First-principles data

With HSE06 + SOC, we obtain for Sr₃LaP₃ in P2₁3 a Seebeck coefficient S (undoped, DOS scattering, 900 K) of 939 μV/K.

With r2SCAN, we obtain for Ta₃GaB₂ in P6₃/mmc a real part ε1 of the complex permittivity for 633 nm light of 5.0 and an Im(ε) at 633 nm of 23.

Calculations on Sr₂Ag(BO₃)₂ in C2/m with r2SCAN yield an Ag-projected mean phonon frequency of 152 cm^-1, a Sr-projected mean phonon frequency of 129 cm^-1, a B-projected mean phonon frequency of 880 cm^-1 and an O-projected mean phonon frequency of 451 cm^-1.

With HSE06, we obtain for BaNbF₆ in P-1 a calculated energy band gap of 2.35 eV.

With HSE06, we obtain for Cs₂BaNpSe₄ in P2/m a calculated energy band gap of 1.75 eV.

Calculations on the (110) ScFe₂ surface in Fd-3m (a half layer of Fe termination above ScFe) with r2SCAN yield a directionally averaged tensile surface stress of 0.6 N/m.

Calculations on B1 lead(II) telluride with r2SCAN + SOC (remark: The undoped crystal's own electrons and holes change the coefficient by 10 μV/K or more up to 10¹⁸ per cm³ at 300 K, up to 10¹⁹ at 600 K and up to 10²⁰ at 900 K, and the second set's often at heavier doping and lower temperature too. Those values hang on the gap, and on giving electrons and holes the same relaxation time. r2SCAN usually makes a gap too narrow. HSE06 gives these bands a gap of 0.20 eV) yield an intrinsic charge-carrier density (ni, 300 K) of 2e+17 cm⁻³, an intrinsic charge-carrier density (ni, 600 K) of 3.1e+18 cm⁻³ and an intrinsic charge-carrier density (ni, 900 K) of 1.4e+19 cm⁻³.

Calculations on ordered FeGa₀.₂₅Al₀.₇₅ in Pmmm with r2SCAN yield an E_form of -0.22 eV atom⁻¹.

With r2SCAN, we obtain for TlCm₃O₆ in Cmc2₁ an electron effective mass along c of 0.34 m0, an electron effective mass me* along the b direction of 0.52 m0 and an electron effective mass along a of 0.55 m0.

Calculations on AgSn5Sb4 in I4/mmm with HSE06 yield a calculated energy band gap of 0.00 eV.

Calculations on zircon scandium vanadate (at a pressure of 2 GPa) with PBEsol yield a lowest optical phonon frequency at Γ (imaginary shown as negative) of 89.03 cm^-1.

Calculations on the point defect V_Sr in SrZr₄(AsO₄)₆ in R-3 with r2SCAN with HSE06 band edges yield a FWHM at 300 K of the luminescence from electron capture by a centre of charge -1 of 0.83 eV.

With PBEsol, we obtain for Pd3LiAg2O6 in P2/m a ΘD (elastic) of 252.8 K.

With r2SCAN, we obtain for Na₂PdF₅ in C2/m a dNN(Pd–F) of 1.94 Å and a dNN(Na–F) of 2.22 Å.

With r2SCAN, we obtain for V2MoRu in P4/mmm an average Bader volume of V of 9.9 Å³, an average Bader volume of Mo of 16.7 Å³ and an average Bader volume of Ru of 18.6 Å³.

Calculations on A15 Mo3Ga in Pm-3n with PBEsol (remark: doubtful: the k-mesh, or the interpolation on it, may be too coarse) yield an electronic DOS in a window of about ±0.4 eV centered on the Fermi energy of 0.456 states/eV per atom.

Calculations on Ba3Pa2O5N2 in I4/mmm with r2SCAN shifted to the HSE06 gap yield a long-wavelength refractive index of 2.15, an electronic part of the relative permittivity (εel) of 4.61, a n(589 nm) of 2.22, an optical birefringence (λ → ∞) of 0.197, a birefringence value (Δn) at λ = 589 nm of 0.221 and a Vd of 21.

With r2SCAN with HSE06 band edges, we obtain for the point defect Zr_Y in YAl₇N₈ in Cm (remark: further charges may be stable) a luminescence band width at 300 K for capture of a hole by the defect with charge 0 of 0.60 eV.

With r2SCAN + SOC, we obtain for CrRh3Zn2 in Cmmm a MAE/V of 0.53 MJ/m³ and a magnetocrystalline anisotropy energy of 0.27 meV per magnetic atom.

Calculations on PrNiP in P6₃/mmc with r2SCAN yield an ε2 at 3 eV excluding the intraband (Drude) term of 7.7 and an ε2 at 5 eV excluding the intraband (Drude) term of 8.3.

Calculations on B20 cobalt monosilicide in P2₁3 with r2SCAN yield an E_form of -0.48 eV atom⁻¹. In experiments on it, the formation enthalpy is -24 kcal/mol (FeSi type).

Calculations on MnP₃O₉ (manganese(III) metaphosphate) in P-1 with r2SCAN+U shifted to the HSE06 gap yield a n (λ = 589 nm, E at 20° to b) of 1.63, an index of refraction at 589 nm along a principal axis tilted 15° from a of 1.69 and a refractive index (589 nm, 32° from c) of 1.75.

Calculations on ordered Cd₀.₂₅Zn₀.₇₅O in Amm2 with r2SCAN (remark: without LO-TO splitting) yield a highest optical phonon frequency at Γ of 586 cm^-1.

With PBEsol, we obtain for the (112) SmCuSb₂ surface in P4/nmm an electron work function of 4.20 eV.